{"compound": "tetragonal Cd2SiS4", "space_group": "I-42m", "method": "a thermal average over PBEsol's bands (fitted to HSE06's)", "electron conductivity effective mass (HSE06) [m₀]": 0.272}